DFT results

| Compound | Space group | Theory | Result | observed |
|---|---|---|---|---|
| t-HfO2 | - | Boltzmann equation in r2SCAN | share of the lattice thermal conductivity that is tunnelling between modes at 300 K by the Boltzmann equation in r2SCAN 12.02 %; ratio of the best direction's lattice thermal conductivity to the worst's at 300 K by the Boltzmann equation in r2SCAN 1.20; lattice thermal conductivity in r2SCAN at 300 K in the worst direction 3.47 W/(m K); mean width of the phonons, as a share of their frequency, at 300 K by the Boltzmann equation in r2SCAN 7.24 %; mean lattice thermal conductivity at 300 K by the Boltzmann equation in r2SCAN 3.92 W/(m K) | HfO2 (monoclinic, P21/c): thermal conductivity 1.14 W/(m K) |
| YAlGeO5 | Pbam | Boltzmann equation in r2SCAN | share of the lattice thermal conductivity that is tunnelling between modes at 300 K by the Boltzmann equation in r2SCAN 5.78 %; ratio of the best direction's lattice thermal conductivity to the worst's at 300 K by the Boltzmann equation in r2SCAN 1.32; lattice thermal conductivity in its worst direction at 300 K by the Boltzmann equation in r2SCAN 9.25 W/(m K); mean width of the phonons, as a share of their frequency, at 300 K by the Boltzmann equation in r2SCAN 1.24 %; mean lattice thermal conductivity in r2SCAN at 300 K 10.89 W/(m K) | - |
| monoclinic Ag1 Cu2 Sc3 Se6 | C2/m | Boltzmann equation in r2SCAN | share of the lattice thermal conductivity that is tunnelling between modes at 300 K by the Boltzmann equation in r2SCAN 28.00 %; ratio of the best direction's lattice thermal conductivity to the worst's at 300 K by the Boltzmann equation in r2SCAN 1.52; lattice thermal conductivity in its worst direction at 300 K by the Boltzmann equation in r2SCAN 0.71 W/(m K); mean width of the phonons, as a share of their frequency, at 300 K by the Boltzmann equation in r2SCAN 6.90 %; mean lattice thermal conductivity at 300 K by the Boltzmann equation in r2SCAN 0.93 W/(m K) | - |
| cubic Mg3 Se4 Zn1 | P-43m | Boltzmann equation in r2SCAN | share of the lattice thermal conductivity that is tunnelling between modes at 300 K by the Boltzmann equation in r2SCAN 1.00 %; ratio of the best direction's lattice thermal conductivity to the worst's at 300 K by the Boltzmann equation in r2SCAN 1.00; lattice thermal conductivity in r2SCAN at 300 K in the worst direction 16.21 W/(m K); mean width of the phonons, as a share of their frequency, at 300 K by the Boltzmann equation in r2SCAN 0.75 %; mean lattice thermal conductivity at 300 K by the Boltzmann equation in r2SCAN 16.21 W/(m K) | - |
| chalcopyrite BeGeAs2 | - | Boltzmann equation in r2SCAN | share of the lattice thermal conductivity that is tunnelling between modes at 300 K by the Boltzmann equation in r2SCAN 0.30 %; ratio of the best direction's lattice thermal conductivity to the worst's at 300 K by the Boltzmann equation in r2SCAN 1.02; lattice thermal conductivity in its worst direction at 300 K by the Boltzmann equation in r2SCAN 45.32 W/(m K); mean width of the phonons, as a share of their frequency, at 300 K by the Boltzmann equation in r2SCAN 0.24 %; mean lattice thermal conductivity in r2SCAN at 300 K 46.1 W/(m K) | - |
| cubic Ag3 Hf1 Na1 Te4 | P-43m | Boltzmann equation in r2SCAN | share of the lattice thermal conductivity that is tunnelling between modes at 300 K by the Boltzmann equation in r2SCAN 11.68 %; ratio of the best direction's lattice thermal conductivity to the worst's at 300 K by the Boltzmann equation in r2SCAN 1.00; lattice thermal conductivity in its worst direction at 300 K by the Boltzmann equation in r2SCAN 0.81 W/(m K); mean width of the phonons, as a share of their frequency, at 300 K by the Boltzmann equation in r2SCAN 5.22 %; mean lattice thermal conductivity in r2SCAN at 300 K 0.814 W/(m K) | - |
| cubic Cd6 Ge1 O8 | Fm-3m | Boltzmann equation in r2SCAN | share of the lattice thermal conductivity that is tunnelling between modes at 300 K by the Boltzmann equation in r2SCAN 7.94 %; ratio of the best direction's lattice thermal conductivity to the worst's at 300 K by the Boltzmann equation in r2SCAN 1.00; lattice thermal conductivity in r2SCAN at 300 K in the worst direction 4.98 W/(m K); mean width of the phonons, as a share of their frequency, at 300 K by the Boltzmann equation in r2SCAN 3.72 %; mean lattice thermal conductivity at 300 K by the Boltzmann equation in r2SCAN 4.98 W/(m K) | - |
| orthorhombic Ca1 Lu2 O4 | Pnma | Boltzmann equation in r2SCAN | share of the lattice thermal conductivity that is tunnelling between modes at 300 K by the Boltzmann equation in r2SCAN 14.79 %; ratio of the best direction's lattice thermal conductivity to the worst's at 300 K by the Boltzmann equation in r2SCAN 2.56; lattice thermal conductivity in its worst direction at 300 K by the Boltzmann equation in r2SCAN 2.02 W/(m K); mean width of the phonons, as a share of their frequency, at 300 K by the Boltzmann equation in r2SCAN 3.85 %; mean lattice thermal conductivity at 300 K by the Boltzmann equation in r2SCAN 3.08 W/(m K); mean lattice thermal conductivity in r2SCAN at 300 K in grains of 20 nm 1.88 W/(m K) | - |
| tetragonal Ge1 Li2 Te4 Zn1 | I-4 | Boltzmann equation in r2SCAN+rVV10 | share of the lattice thermal conductivity that is tunnelling between modes at 300 K by the Boltzmann equation in r2SCAN 1.46 %; ratio of the best direction's lattice thermal conductivity to the worst's at 300 K by the Boltzmann equation in r2SCAN 1.25; lattice thermal conductivity in its worst direction at 300 K by the Boltzmann equation in r2SCAN 3.49 W/(m K); mean width of the phonons, as a share of their frequency, at 300 K by the Boltzmann equation in r2SCAN 2.33 %; mean lattice thermal conductivity at 300 K by the Boltzmann equation in r2SCAN 3.78 W/(m K) | - |
| cubic Cd6 O8 Pb1 | Fm-3m | Boltzmann equation in r2SCAN | share of the lattice thermal conductivity that is tunnelling between modes at 300 K by the Boltzmann equation in r2SCAN 12.03 %; ratio of the best direction's lattice thermal conductivity to the worst's at 300 K by the Boltzmann equation in r2SCAN 1.00; lattice thermal conductivity in its worst direction at 300 K by the Boltzmann equation in r2SCAN 3.75 W/(m K); mean width of the phonons, as a share of their frequency, at 300 K by the Boltzmann equation in r2SCAN 6.25 %; mean lattice thermal conductivity in r2SCAN at 300 K 3.75 W/(m K) | - |
| NaCl-type SrO | - | Boltzmann equation in r2SCAN | share of the lattice thermal conductivity that is tunnelling between modes at 300 K by the Boltzmann equation in r2SCAN 1.00 %; ratio of the best direction's lattice thermal conductivity to the worst's at 300 K by the Boltzmann equation in r2SCAN 1.00; lattice thermal conductivity in its worst direction at 300 K by the Boltzmann equation in r2SCAN 13.41 W/(m K); mean width of the phonons, as a share of their frequency, at 300 K by the Boltzmann equation in r2SCAN 2.90 %; mean lattice thermal conductivity in r2SCAN at 300 K 13.41 W/(m K) | thermal conductivity 10 W/(m K) (ceramic, 298 K) |